crystal	functional	valence band offset (ZrS3 relative to GaAs) [eV]	conduction band offset (ZrS3 relative to GaAs) [eV]
ZrS3(001) (P21/m) on a GaAs(110) (F-43m) substrate	r2SCAN+rVV10 with HSE06 band edges	-1.23	-0.57